Simulation summary

1. Nb3Co3C [Fd-3m]: r²SCAN total magnetic moment 4.38 μB per formula unit
2. Y$_{2}$VNiO$_{6}$ [R$\bar{3}$]: r²SCAN (remark: doubtful; another spin order may be lower) net magnetic moment per formula unit 1.00 μB